First-principles data

1. trigonal Ti2NbAlC2 in P3m1: SevenNet-0 (machine-learned potential) volume of the unit cell 157.6 Å³, number of formula units Z 2, volume per atom 13.14 Å³
2. HfSiC2 in P3m1: PET-MAD-S 1.6 (machine-learned potential) cell volume V 104.9 Å³, number of formula units Z 2, volume per atom 13.11 Å³
3. tetragonal NbWGe in P4/nmm: mBEEF unit-cell volume 96.58 Å³, number of formula units Z 2
4. monoclinic La3Y3Nb2O14 in Pm: DFT (PBEsol) unit-cell volume (22 atoms) 301.1 Å³
5. orthorhombic TaWAl in Fmm2: DFT-LDA cell volume (36 atoms) 574.9 Å³
6. monoclinic CdSn2I6 in C2/m: r2SCAN+D3(BJ) unit cell volume 715.2 Å³, number of formula units Z 2, volume per atom 39.73 Å³
7. C40 vanadium disilicide in P6222: DFT-LDA conventional cell volume 110.3 Å³, number of formula units Z 3
8. DyIrIn in P-62m: r2SCAN meta-GGA unit cell volume (9 atoms) 189.6 Å³
9. triclinic C28H26Si2 in P-1: r2SCAN+D3(BJ) volume of the unit cell (56 atoms) 583.6 Å³
10. HfSnSe3 in R-3: rev-vdW-DF2 unit cell volume (hexagonal axes, 30 atoms) 826.8 Å³
11. monoclinic Pt4SiGe3 in Cm: r2SCAN meta-GGA unit-cell volume 273.8 Å³, number of atoms in the cell 16
12. monoclinic ZrTiS6 in Pm: SCAN+rVV10 volume of the unit cell (8 atoms) 158.6 Å³
13. monoclinic Li2TaNbO6 in C2/m: MACE-MPA-0 (machine-learned potential) conventional cell volume 504.2 Å³, number of atoms in the cell 40
14. NiAs-type beryllium selenide: r2SCAN meta-GGA conventional cell volume 59.36 Å³, number of atoms in the cell 4, volume per atom 14.84 Å³
15. orthorhombic Y2Bi3O6I3 in Fmm2: r2SCAN+D4 unit-cell volume (Z = 4) 1244 Å³, volume per atom 22.21 Å³
16. trigonal InGa5N6 in P31m: GFN1-xTB (tight binding) unit cell volume (12 atoms) 162.5 Å³, volume per atom 13.54 Å³